Calculated properties

Cu2HgSiTe3S in Cm, electrons / r2SCAN + SOC (remark: The undoped crystal's own electrons and holes change the coefficient by 10 μV/K or more up to 10¹⁹ per cm³ at 600 K and up to 10¹⁹ at 900 K, and the second set's often at heavier doping and lower temperature too. Those values hang on the gap, and on giving electrons and holes the same relaxation time. r2SCAN usually makes a gap too narrow. HSE06 gives these bands a gap of 0.70 eV) / thermopower at 300 K for a doping level of 1e+18 cm⁻³ -271 uV/K / thermopower at 300 K for a doping level of 1e+19 cm⁻³ -117 uV/K / thermopower at 300 K for a doping level of 1e+20 cm⁻³ -44 uV/K